Fe$_{3}$In$_{2}$S$_{2}$ [R$\bar{3}$m, rhombohedral] was studied in r2SCAN meta-GGA, where its average QTAIM atomic volume of Fe equals 12.4 Å³, its average QTAIM atomic volume of In equals 20.2 Å³ and its average QTAIM atomic volume of S equals 21.0 Å³.
Sr2IrGaO6 [C2/m] was studied in GGA-PBEsol, where its DOS near E$_{F}$ (about ±0.4 eV) equals 0.483 states/eV per atom, its spin polarization near E$_{F}$ equals -22.23 % and its largest local magnetic moment (spin contribution) equals 0.834 Bohr magnetons.
Within HSE06 hybrid DFT, Cs$_{2}$LiYI$_{6}$ [Fm$\bar{3}$m, cubic] is found to have a ΔH$_{f}$ of -1.70 eV per atom.
Within r2SCAN meta-GGA, La4Rh2Au [I-42d] is found to have an elastic shear modulus of 11.8 GPa, a Young's modulus (Y) of 33.2 GPa, a Poisson's ratio of 0.40, a crystallographic density D$_{x}$ of 8.35 g/cm3, a bulk modulus of 56.9 GPa and a universal anisotropy index A^U of 1.4.
Ag$_{6}$InGa$_{8}$ [R$\bar{3}$, rhombohedral] was studied in r2SCAN meta-GGA (remark: metallic, and in good metals electrons carry most of the heat), where its ratio of bulk modulus to shear modulus equals 5.73, its compressional wave velocity equals 3.34 km/s, its v$_{t}$ equals 1.26 km/s, its average speed of sound equals 1.43 km/s, its T$_{Debye}$ equals 161 K and its minimum phonon thermal conductivity equals 0.47 W m⁻¹ K⁻¹.
An Al atom occupying a Si lattice site ($\mathrm{Al_{Si}}$) in 3C-SiC was studied in HSE06 hybrid DFT (remark: Al_Si(0) may not be converged; shallow levels aren't counted), where its maximum stable defect charge q equals 0 e.
Within r2SCAN meta-GGA, LaRh$_{2}$B$_{2}$C [I4/mmm, tetragonal] is found to have an energy below which phonons contribute half of the electrical resistivity at 77 K of 13 meV.
Within r2SCAN meta-GGA, BaPd$_{3}$Sn [Imma, orthorhombic] is found to have a Ba 5d contribution to N(E$_{F}$) in states per eV per Ba atom of 0.25, a Pd 4d contribution to N(E$_{F}$) in states per eV per Pd atom of 0.24, a Sn 5s contribution to N(E$_{F}$) in states per eV per Sn atom of 0.040 and a Sn 5p contribution to N(E$_{F}$) in states per eV per Sn atom of 0.75.